First-principles data

- Lu₂O₈SeZr (I-4): PBEsol, harmonic upper bound over lower bound of the lowest phononic bandgap from DFT-PBEsol (taken as 1 without a gap) 1.1, phonon zero-point energy (ZPE) with the PBEsol functional 67.2 meV per atom, harmonic lattice entropy at 298 K from PBEsol phonons 239 J/(mol K)
- TaV2B6 (R-3m): PET-OMAD-S (machine-learned potential) coefficient of linear expansion at room temperature averaged over the three principal axes 5.171 ppm/K, overall Grueneisen parameter (T = 300 K) 1.267, heat capacity at constant pressure (300 K) 141.93 J/(mol K), entropy at 298.15 K 114.30 J/(mol K)